Calculated properties

Task: estimate the r2SCAN+rVV10 result for Pt7Cu5 (No. 25).
Answer: bulk modulus B 233 GPa

Task: estimate the r²SCAN result for Ca2Ni4Ga3Si (No. 115).
Answer: logarithmic derivative of the magnetic moment with respect to volume 3.00 and bulk modulus 100 GPa

Task: estimate the PET-OMat-S (machine-learned potential) result for cubic BaFeO3.
Answer: wavenumber of the lowest-lying optical phonon at the Brillouin zone centre (negative if imaginary) 166.5 cm^-1

Task: estimate the HSE06 result for Pt2HfO6 (No. 162).
Answer: theoretical minimum vertical gap between the valence and conduction bands 3.41 eV

Task: estimate the r²SCAN result for Hf2Zn2Ga (No. 12).
Answer: hafnium 5d occupation number per atom 3.3, occupied Hf 5d band centre relative to E_F -1.84 eV, zinc 3d occupation number per atom 9.9, occupied Zn 3d band centre relative to E_F -7.50 eV, gallium 4s occupation number per atom 1.3 and occupied Ga 4s band centre relative to E_F -7.14 eV

Q: What does r²SCAN give for ScSbO4 (P21/c) (at 300 K)?
A: The lattice thermal conductivity (κ_l) along [100] is 20 W m-1 K-1, the phonon thermal conductivity along b is 20 W m-1 K-1 and the κ_lat (c axis) is 24 W m-1 K-1.

Q: What does r²SCAN give for Ti4ZnN2 (No. 63)?
A: The magnetization M is 0.00 μ_B/atom.

Task: estimate the SevenNet-0 (machine-learned potential) result for VBiTe (No. 31) (remark: not the ground state).
Answer: mean atomic volume 25.5 Å³ per atom

Q: What does r²SCAN give for Ca4TiN4(10-1) (No. 2)?
A: The surface energy per unit area is 1.14 J/m^2.

Task: estimate the GGA-PBEsol result for MgZnSSe(11-20) (No. 160) (8.0 Å thick).
Answer: valence band maximum below the vacuum level 6.07 eV

Q: What does GGA-PBEsol give for a substitutional tin impurity at the titanium site in LiNbO3-type ZnTiO3 (No. 161) (substitution level 1/8)?
A: The substitution energy E_sub is 4.34 eV.

Task: estimate the r2SCAN+U result for KLi6UO6 (No. 166).
Answer: energy above the convex hull 0.0 meV atom⁻¹ and ρ_calc 4.49 g/cm^3